Simulation summary

crystal, symmetry, functional, result
La2Si6O15, R-3c, r²SCAN, conventional cell volume (hexagonal axes) 1875 Å³; number of formula units Z 6
HgInSnO4, Pmc21, PBEsol, conventional cell volume (14 atoms) 191.9 Å³
BaNi2Si, P63/mmc, r²SCAN+rVV10, conventional cell volume 155.7 Å³; number of formula units Z 2
CsTc3Te3, P63/m, r²SCAN+rVV10, conventional cell volume (14 atoms) 397.2 Å³